DFT results

γ-CuBr, at 0.5 GPa
functional: PBEsol
shear modulus (Hill average): 12.45 GPa
Young's modulus (Hill average): 34.83 GPa
elastic constant C11: 66.59 GPa
elastic constant C12: 52.96 GPa
elastic constant C44: 18.62 GPa
experiment: CuBr (F-43m) at ambient pressure: C11 43.5 GPa, C12 34.9 GPa, C44 14.7 GPa

KLiF2 in P4/mmm
functional: PBEsol
shear modulus (Hill average): 23.55 GPa
Young's modulus (Hill average): 59.63 GPa
highest zone-centre vibration of the computed cell: 353.9 cm⁻¹
Poisson's ratio (Hill average): 0.266
longitudinal speed of sound in a polycrystal: 5.607 km/s
transverse speed of sound in a polycrystal: 3.165 km/s

TaW2N3 in P-6m2
functional: PET-MAD-S 1.6 (machine-learned potential)
shear modulus (Hill average): 123.5 GPa
Young's modulus (Hill average): 326.3 GPa
elastic constant C11: 496.6 GPa
elastic constant C12: 184.1 GPa
elastic constant C13: 201.7 GPa
elastic constant C33: 583.5 GPa

RuNiCoAl2 in I4mm
functional: MACE-MPA-0 (machine-learned potential)
shear modulus (Hill average): 43.23 GPa
Young's modulus (Hill average): 119.2 GPa
elastic constant C11: 173.6 GPa
elastic constant C12: 172.3 GPa
elastic constant C13: 135.7 GPa
elastic constant C33: 247.9 GPa

ScAlN2 in P3m1
functional: PBEsol
shear modulus (Hill average): 62.43 GPa
Young's modulus (Hill average): 166.0 GPa
elastic constant C11: 271.6 GPa
elastic constant C12: 126.5 GPa
elastic constant C13: 133.0 GPa

rock-salt MgS in Fm-3m, +3% uniaxial strain along [001]
functional: PBEsol
shear modulus (Hill average): 52.01 GPa
Young's modulus (Hill average): 125.8 GPa
energy relative to the unstrained cell: 5.804 meV/atom
uniaxial stress, positive in tension: 3.447 GPa
Poisson's ratio (Hill average): 0.209

Al3BN4 in P-43m
functional: PBEsol
shear modulus (Hill average): 145.3 GPa
Young's modulus (Hill average): 360.5 GPa
highest zone-centre vibration of the computed cell: 759.5 cm⁻¹
energy of mixing from BN and AlN in the F-43m structure: 214.9 meV/atom
Poisson's ratio (Hill average): 0.240
Vickers hardness (empirical estimate): 21.94 GPa

TiMoN2 in Imm2
functional: PET-MAD-S 1.6 (machine-learned potential)
shear modulus (Hill average): 205.0 GPa
Young's modulus (Hill average): 485.1 GPa
Poisson's ratio (Hill average): 0.183
longitudinal speed of sound in a polycrystal: 8.524 km/s
transverse speed of sound in a polycrystal: 5.310 km/s
elastic Debye temperature: 813.8 K

SnGeSSe in R3m
functional: PET-OMat-S (machine-learned potential)
shear modulus (Hill average): 20.87 GPa
Young's modulus (Hill average): 52.02 GPa
elastic constant C11: 76.22 GPa
elastic constant C12: 21.84 GPa
elastic constant C13: 23.95 GPa
elastic constant C33: 35.80 GPa

BN in P-6m2
functional: rev-vdW-DF2
shear modulus (Hill average): 95.07 GPa
Young's modulus (Hill average): 232.0 GPa
elastic constant C11: 881.7 GPa
elastic constant C12: 199.5 GPa
elastic constant C13: -0.47 GPa
experiment: BN (cubic, F-43m): shear modulus 405 GPa (polycrystal, 298 K); BN (phase not stated): Young's modulus 82.7 GPa (ceramic, 294 K, 0 to 5% porosity)

rock-salt CaSe in Fm-3m
functional: PET-OMAD-S (machine-learned potential)
shear modulus (Hill average): 32.33 GPa
Young's modulus (Hill average): 79.14 GPa
elastic constant C11: 111.3 GPa
elastic constant C12: 16.01 GPa
elastic constant C44: 24.83 GPa
Poisson's ratio (Hill average): 0.224

InScN2 in P3m1
functional: PET-OMat-S (machine-learned potential)
shear modulus (Hill average): 50.10 GPa
Young's modulus (Hill average): 133.0 GPa
elastic constant C11: 211.4 GPa
elastic constant C12: 105.2 GPa
elastic constant C13: 90.93 GPa
elastic constant C33: 166.7 GPa

GaScN2 in R-3m, on the lattice of GaAlN2
functional: PBEsol
shear modulus (Hill average): 211.9 GPa
Young's modulus (Hill average): 541.1 GPa
elastic constant C11: 695.7 GPa
elastic constant C12: 264.4 GPa
elastic constant C13: 260.3 GPa

LiBaAs in P63/mmc
functional: PET-OMAD-S (machine-learned potential)
shear modulus (Hill average): 25.93 GPa
Young's modulus (Hill average): 62.89 GPa
elastic constant C11: 73.84 GPa
elastic constant C12: 15.56 GPa
elastic constant C13: 24.34 GPa
elastic constant C33: 53.61 GPa

LiPd2Sn in Fm-3m
functional: PET-OMAD-S (machine-learned potential)
shear modulus (Hill average): 17.28 GPa
Young's modulus (Hill average): 49.37 GPa
elastic constant C11: 116.2 GPa
elastic constant C12: 115.9 GPa
elastic constant C44: 56.78 GPa
Poisson's ratio (Hill average): 0.429

Mg8SiGe3 in Pm-3m
functional: PET-OMAD-S (machine-learned potential)
shear modulus (Hill average): 37.16 GPa
Young's modulus (Hill average): 89.33 GPa
highest zone-centre vibration of the computed cell: 313.7 cm⁻¹
energy of mixing from Mg2Si and Mg2Ge in the Fm-3m structure: 0.353 meV/atom
Poisson's ratio (Hill average): 0.202
longitudinal speed of sound in a polycrystal: 5.902 km/s